Simulation summary

[r2SCAN+rVV10] Tl(0001) on YAlO3(001) (orthorhombic perovskite structure): separation between the metal and substrate slabs = 2.46 Å
[r2SCAN+rVV10] film of Pd(001) on WO₃(010): separation between the metal and substrate slabs = 1.61 Å
[r2SCAN+rVV10] film of TiAl(101) on B-terminated AlB₂(101̄4): separation between the metal and substrate slabs = 1.38 Å
[r2SCAN+rVV10] Ir(111) on BN(0001) (layered boron nitride structure): separation between the metal and substrate slabs = 3.28 Å
[r2SCAN+rVV10] film of Pd(001) on Ta₂O₅(100): separation between the metal and substrate slabs = 1.89 Å
[r2SCAN+rVV10] film of W(110) on CaWO₄(112) (remark: the interface didn't stay intact): separation between the metal and substrate slabs = 1.14 Å
[r2SCAN+rVV10] Cr(110) on AlF3(11−20) (rhombohedral trifluoride structure): separation between the metal and substrate slabs = 1.74 Å